[r²SCAN+D3(BJ)-ATM] Sr3Al2SnGe in Imm2, (100) surface, 10.8 Å film: electron work function = 3.51 eV
[r²SCAN] V2Rh2Au in P4/mbm: bulk resistivity times mean free path along the axis where the product is largest = 28.1 ×10⁻¹⁶ Ω m²
[r²SCAN+rVV10 with HSE06 band edges] Sr2MgAs2 in Cmc21, interstitial H, in the growth that favours it most: formation energy at the VBM for charge state +1 = 0.52 eV, formation energy at the VBM for charge state -1 = 2.17 eV
[r²SCAN+rVV10] C12H8Cl4N2 in C2/c: VB1–VB2 splitting = 0.00 eV
[HSE] GaAlB2N4 in Amm2, (001)-plane biaxial strain: -2.25%, cell clamped out of plane: theoretical direct band gap = 4.646 eV, elastic strain energy = 17.62 meV atom⁻¹, average in-plane stress (σxx + σyy)/2 (tensile > 0) = -15.67 GPa
[r²SCAN] Sc2IrPt3Ge4 in P-4m2: mean atoms-in-molecules (AIM) basin volume for Sc = 11.9 Å³, mean atoms-in-molecules (AIM) basin volume for Pt = 23.1 Å³, mean atoms-in-molecules (AIM) basin volume for Ir = 19.9 Å³, mean atoms-in-molecules (AIM) basin volume for Ge = 14.9 Å³
[r²SCAN+rVV10] KBaAuS2 in P2/c: formation energy from the elements = -1.44 eV atom⁻¹
[r²SCAN+rVV10] C9H9NO2 in P-1: shear elastic modulus = 5.9 GPa, E-modulus = 15.4 GPa, ν = 0.30, crystal density = 1.48 g/cm³, bulk modulus −V(∂P/∂V) = 11.6 GPa, universal elastic anisotropy index = 5.3
[HSE] Li4RhSnO6 in C2: theoretical smallest valence-to-conduction band separation at the same k-point = 1.87 eV
[r²SCAN] Na4TiO4 in P-1: VB1–VB2 splitting = 0.00 eV
[r²SCAN+U] 9R-BaMnO3: rms atomic displacement of barium per Cartesian direction at 0 K = 0.036 Å, rms atomic displacement of manganese per Cartesian direction at 0 K = 0.035 Å, rms atomic displacement of oxygen per Cartesian direction at 0 K = 0.056 Å
[r²SCAN] LaAg3Al2 in Cmcm: real permittivity ε′ at 633 nm = -3.0, ε2 at 633 nm = 19
[HSE] 2H-CuScO2 in P63/mmc, Sc on Cu's site: (+/2+) CTL above the VBM = 1.95 eV, (+/2+) CTL below the CBM = 1.72 eV, (0/+) CTL above the VBM = 2.71 eV, (0/+) CTL below the CBM = 0.96 eV, (-/0) CTL above the VBM = 2.88 eV, (-/0) CTL below the CBM = 0.79 eV
[r²SCAN] Y4Ir3Cu in P4/mmm: net spin moment = 0.05 μ_B/atom
[r²SCAN] (10-10)-oriented V2AlC MAX phase surface in P6_3/mmc, terminated by Al (out of V2Al), with 2 V (out of V2Al) and 2 C beneath: electron work function = 4.31 eV
[r²SCAN] ZnOs2O6 in P4_2/mnm: net spin moment = 0.00 μ_B/atom